First-principles data

Within r2SCAN, Sr2NCl (strontium nitride chloride) (R-3m, #166) is found to have a unit-cell volume (hexagonal axes) of 277.2 Å³ and a number of formula units Z of 3.